Calculations on FeSn2Te2F2 (P-4m2) with r²SCAN yield an energy above hull (E_hull) of 217 meV per atom, a cohesive energy of the solid of 3.45 eV atom⁻¹ and a crystal density of 6.11 g cm⁻³.
With r2SCAN+rVV10, we obtain for C₁₄H₁₆O₃ (P2₁/m, monoclinic) an energy above hull (E_hull) of 194 meV per atom, a cohesive energy of the solid of 4.86 eV atom⁻¹ and a crystal density of 1.36 g cm⁻³.
Calculations on CsNaWF₆ (P-31c, trigonal) with r2SCAN+U yield an energy above hull (E_hull) of 37 meV per atom and a crystal density of 4.08 g cm⁻³.
Calculations on NaYCdF6 (P3) with r²SCAN yield an energy above hull (E_hull) of 0.0 meV per atom, a cohesive energy of the solid of 4.79 eV atom⁻¹ and a crystal density of 5.21 g cm⁻³.